Calculated properties

With r2SCAN+rVV10 shifted to the HSE06 gap, we obtain for C2H2O4 (P21/c) a refractive index at long wavelengths of 1.62, an electronic permittivity of 2.64, a refractive index at 589 nm of 1.64, a birefringence at long wavelengths of 0.139, a birefringence at 589 nm of 0.144 and a Abbe number of 50.
Calculations on Li5Rh3O8 (P-1, no. 2) with r²SCAN yield a volume of 9 Å³/atom.
Calculations on C4N5Se3 (P-1) (+2% biaxial strain in the (001) plane, other dimensions held) with DFT-LDA (remark: doubtful: the average over energy may be far from the value at the Fermi level itself, and can even change the other way) yield a density of states within about 0.4 eV of the Fermi level of 0.199 states/eV per atom.
Calculations on holes in the valence band of OsAl2 (I4/mmm, no. 139) with HSE06 + spin-orbit coupling yield a highest power factor over relaxation time (300 K) of 16 ×10¹⁰ W/(m K² s), a highest power factor over relaxation time (600 K) of 52 ×10¹⁰ W/(m K² s) and a highest power factor over relaxation time (900 K) of 95 ×10¹⁰ W/(m K² s).
Calculations on a two-dimensional (2D) nanosheet of FePd2O6 (P-31m, no. 162) (3 layers thick) with LDA+U yield a net moment of 0.2 μB/atom.
Calculations on Cs6Au3H2Br (C2/m, no. 12) with r2SCAN+rVV10 yield a calculated least direct gap with spin-orbit coupling of 2.29 eV.
With r²SCAN, we obtain for LaPt3Zn2 (P6/mmm, no. 191) a states at the Fermi level of 0.39 per eV per atom.
With r2SCAN with HSE06 band edges, we obtain for a N-on-O substitution (N_O) in B3 ZnO (at the chemical potential limit most favorable to the defect) (remark: further charges may be stable) a formation energy with Fermi level in mid gap of 2.32 eV.
Calculations on Ni5SiSe2 (I4/mmm) with PBEsol+DMFT yield a largest lasting moment of a d shell in the paramagnet of 0.088 μB, a largest instantaneous moment of a d shell of 1.023 μB and a mass enhancement of the quasiparticles of 1.345.
Calculations on MgAu2Zn (P4/mmm) with r²SCAN yield a field gradient Vzz (Mg) of -0.35 ×10²¹ V/m², a field gradient's asymmetry (Mg) of 0.00, a quadrupole coupling size (Mg) of 1.69 MHz, a highest NQR line (Mg) of 0.508 MHz, a field gradient Vzz (Zn) of 1.13 ×10²¹ V/m² and a field gradient's asymmetry (Zn) of 0.00.
Calculations on the Ti3ZnC (110) surface (Pm-3m, no. 221) (top layer half a plane of Ti, then TiZnC) with r²SCAN yield a surface energy of 2.6 J/m2.
With r2SCAN+rVV10, we obtain for Ag(111) on Re-ended ReB2(0001) (rhenium diboride structure) a work of separation of 2.82 J/m², a work of adhesion (at most twice the metal's surface energy) of 2.48 J/m², a contact angle of 0 degrees and a spacing of 2.50 Å.
Calculations on Heusler Co2FeGe (Fm-3m, no. 225) with r2SCAN, for the best-conducting or the mean polarisation yield an energy of the lowest plasmon for the best-conducting or the mean polarisation of 1.22 eV.
Calculations on BaZnOSe (P3m1, no. 156) with r²SCAN yield an electron mass (in the ab plane) of 0.17 m_e and an electron mass (along c) of 0.57 m_e.
With HSE, we obtain for CaNi3Si2 (C2/m, no. 12) a calculated band gap of 0.0 eV.
With r2SCAN with HSE06 band edges, we obtain for a La-on-Sr substitution (La_Sr) in SrMoO4 (P21/c, no. 14) (remark: further charges may be stable) an emission width at 300 K (hole capture at charge 0) of 0.73 eV.
With r2SCAN+U, we obtain for VO (P63/mmc) a shear modulus of 107 GPa and a Young's modulus of 269 GPa.
Calculations on AgAu5 (Amm2, no. 38) with r²SCAN yield a resistivity times mean free path along worst axis of 10.7 ×10⁻¹⁶ Ω m².
With HSE12s, we obtain for TaIrNi2 (P4/mmm) a bulk modulus of 278 GPa.
Calculations on C5H8CuO5 (P21/c) with HSE yield a sizes of the largest moments within atomic spheres (Cu) of 0.77 μB.
Calculations on CsC2O2 (C2/m) (-1.2% uniaxial strain along [010]) with r²SCAN yield a lowest optical phonon at the zone centre (negative if imaginary) of 56.38 cm⁻¹, a mean electronic relative permittivity of 2.649 and a long-wavelength refractive index (mean over directions) of 1.628.
Calculations on Eu2MgNpO6 (C2/m) with r2SCAN+U yield a volume of 14 Å³/atom.
With r²SCAN, we obtain for ordered Mg0.5Cd0.5S (P3m1, no. 156) (temperature: 300 K) a frequency below which heat is carried in 100 nm grains (50%) of 83 cm-1 and a frequency below which heat is carried in 100 nm grains (90%) of 155 cm-1.
With r²SCAN, we obtain for Cu2MnGaS4 (I-42m, no. 121) a calculated band gap of 0.0 eV.